Computed values

MnIn₃₁As₃₁S [R3m] by r²SCAN+rVV10 -> cell volume (hexagonal axes) 5361 Å³, number of formula units Z 3, volume per atom 27.92 Å³
HfGa₅ [Cmmm] by vdW-DF3-opt2 -> cell volume 209.4 Å³, number of atoms in the cell 12
Zr5Al3C [P63/mcm] by PBEsol -> unit cell volume 326.9 Å³, number of formula units Z 2, volume per atom 18.16 Å³
Cd₅ZnS₅Se [P3m1] by LDA -> unit-cell volume (12 atoms) 283.9 Å³, volume per atom 23.66 Å³
Sn₂O₃H₂ [R-3] by r²SCAN+D3(BJ) (remark: doubtful: the cells may differ in a second way, such as a distortion that only some of them made, so their differences needn't come from the stated change) -> unit cell volume (hexagonal axes, Z = 12) 1089 Å³
Zr₂Al₂C₃ [C2/m] by MACE-MPA-0 (machine-learned potential) -> volume of the conventional unit cell 183.5 Å³, number of formula units Z 2, volume per atom 13.11 Å³
Ta₅B₆ [Cmmm] by PBEsol -> unit cell volume 231.4 Å³, number of atoms in the cell 22
Zn2PbGeAs4 [C2] by PET-MAD-S 1.6+D3(BJ) (machine-learned potential) -> cell volume V (16 atoms) 385.7 Å³, volume per atom 24.11 Å³
ScZrRh₂ [P4/mmm] by r2SCAN -> cell volume 68.67 Å³, number of formula units Z 1
Rb2Pa2S5 [Cmce] by r²SCAN+rVV10 -> conventional cell volume 928.4 Å³, number of formula units Z 4
Na2RbRhCl6 [R3] by HSE06 -> volume of the conventional unit cell (hexagonal axes, 30 atoms) 835.7 Å³
HfW₂O₈ [C2/c] by HSE06 -> cell volume (Z = 4) 581.2 Å³
Ag2CdSiSe2Te2 [C2] by HSE06 -> cell volume V (16 atoms) 459.1 Å³, volume per atom 28.69 Å³
MgCd₃Zn₂Te₆ [Cm] by r2SCAN -> volume of the unit cell 784.8 Å³, number of atoms in the cell 24
AgSn₂Te₃ [Immm] by r2SCAN -> cell volume V (Z = 2) 350.3 Å³
Ag [C2/m] by LDA -> conventional cell volume (2 atoms) 32.62 Å³
NbPd₃Te₃ [P6₃/mcm] by r²SCAN+rVV10 -> conventional cell volume 318.8 Å³, number of atoms in the cell 14, volume per atom 22.77 Å³
SnGeHf2Br12 [C2/m] by rev-vdW-DF2 -> conventional cell volume 1025 Å³, number of formula units Z 2, volume per atom 32.04 Å³
SnZnTe₂ [P6₃mc] by PET-OMat-S (machine-learned potential) -> unit cell volume (Z = 2) 297.9 Å³
double perovskite NaLaMgWO₆ [C2/m] by r2SCAN -> volume of the unit cell (Z = 4) 479.2 Å³
LuAsSb [P4/nmm] by PBEsol -> cell volume (Z = 2) 138.5 Å³
Na₂GeO₃ [Cmc2₁] by PBEsol -> conventional cell volume (Z = 4) 333.9 Å³
BaPbLaPO6 [F-43m] by CHGNet 0.3.0 (machine-learned potential) -> unit cell volume 561.6 Å³, number of atoms in the cell 40
BaSeO3 [P21/m] by r2SCAN -> cell volume 174.9 Å³, number of formula units Z 2
La₈CoNi₂ [C2/m] by r2SCAN -> unit cell volume 680.7 Å³, number of formula units Z 2
W₂Mo₄RuAg [Pmmm] by r2SCAN -> volume of the unit cell 124.8 Å³, number of formula units Z 1, volume per atom 15.60 Å³
Sc₄ZnSnO [Cmcm] by r2SCAN -> unit cell volume 542.1 Å³, number of formula units Z 4
SnCdZn₆Se₈ [P-42m] by HSE06 -> conventional cell volume (16 atoms) 409.1 Å³
B₂NSb [R3m] by r2SCAN -> volume of the conventional unit cell (hexagonal axes) 292.4 Å³, number of atoms in the cell 24
Mo₅SiB₂ [I4/mcm] by r2SCAN -> cell volume 402.2 Å³, number of formula units Z 4
L10 AgPd by PBE -> unit cell volume (2 atoms) 32.96 Å³
Ac₂HfN₂O₂ [I4/mmm] by r2SCAN -> unit cell volume (Z = 2) 230.6 Å³